Al2Te3 (010) surface (Cc, monoclinic), film thickness 12.7 Å by LAK -> valence band maximum below the vacuum level 5.23 eV
Y3TaO7 (P-1) by r²SCAN -> root-mean-square displacement of Y along one axis at 298 K 0.068 angstrom, root-mean-square displacement of Ta along one axis at 298 K 0.058 angstrom, root-mean-square displacement of O along one axis at 298 K 0.085 angstrom
In6Ir6Sr (Immm, orthorhombic) by r²SCAN -> maximum ρλ over the transport axes 26.6 ×10⁻¹⁶ Ω m²
ZnSrPF (P4/nmm, tetragonal), Zn_{Sr} center, at the allowed chemical potentials that minimize its formation energy by r2SCAN with HSE06 band edges -> midgap formation energy 2.91 eV
Pt2Ir2Co3 (C2/m, monoclinic) by r²SCAN -> plasma energy 4.00 eV, root-mean-square Fermi velocity 3.11 ×10⁵ m/s, λ × ρ0 10.8 ×10⁻¹⁶ Ω m², minimum plasma energy ħω_p 3.88 eV, maximum plasma energy ħω_p 4.22 eV, ρλ along the most favorable axis 10.0 ×10⁻¹⁶ Ω m²
BaB2O4 (10-17) surface (R-3c, rhombohedral), top layer O, then O (out of BO), B, BaO2, B (out of BO) and 2 O, from the bulk band edges by HSE -> valence band maximum below the vacuum level 7.61 eV
SrAgCoF6 (P42nm) by r2SCAN+U -> convex hull distance ΔE_hull 59 meV per atom, D_calc 4.38 g/cm³
crystalline Zr3Mg gate on amorphous Al2O3 by r²SCAN (remark: a learned potential made the glass; this method failed its lab check) -> gate electrode EWF 3.677 eV
RbAgS (P-6m2) by r²SCAN -> ΔEf -0.78 eV/atom
Fe2SiO4 (101) surface (Fddd, orthorhombic) by r²SCAN (remark: perhaps lowered by a distortion) -> E_surf 0.31 J/m2
IrTeBr (P3m1) by r2SCAN+rVV10 -> single-crystal elastic constant C13 18.41 GPa, single-crystal elastic constant C33 25.33 GPa, single-crystal elastic constant C44 9.40 GPa, Voigt-Reuss-Hill Poisson ratio ν_VRH 0.276
tetragonal CuAlSe2(101) grown on tetragonal GeO2(110) by r2SCAN+rVV10 with HSE06 band edges -> valence-band offset (CuAlSe2 minus GeO2) 3.33 eV, conduction-band offset (CuAlSe2 minus GeO2) 1.89 eV